r2SCAN+rVV10 run on Bi1 Cs4 Li2 Sb1 (P-6m2) finished: energy above the convex hull = 85 meV per atom, cohesion energy = 2.00 eV per atom, density = 4.29 g/cm3, ΔEf with SOC = -0.533 eV per atom
DFT (r2SCAN) run on Mg1 Nb1 Pt6 (P4/mmm) finished: ρλ along the worst axis = 20.5 ×10⁻¹⁶ Ω m²
r2SCAN+rVV10 with HSE06 band edges run on MgHg2Te3 (Cmc21), Hg vacancy, in the growth that favours it most finished: defect formation energy of the +2 charge state for EF at the valence band edge = 1.25 eV, defect formation energy of the +1 charge state for EF at the valence band edge = 1.93 eV, defect formation energy of the 0 charge state for EF at the valence band edge = 1.66 eV, defect formation energy of the -1 charge state for EF at the valence band edge = 2.09 eV, defect formation energy of the -2 charge state for EF at the valence band edge = 2.29 eV
DFT (PBEsol) run on Co3 Se4 V1 (P-43m) finished: lowest optical-branch frequency at the BZ center (negative for an imaginary mode) = 84.89 1/cm